Simulation summary

cubic Pd3Rh intermetallic (Pm-3m, cubic); r2SCAN+D3(BJ)-ATM; computed bandgap energy 0.00 eV
LiCaLuF6 (P3), +1.6% uniaxial strain along [1-100]; PBEsol+D3(BJ); computed bandgap energy 7.52 eV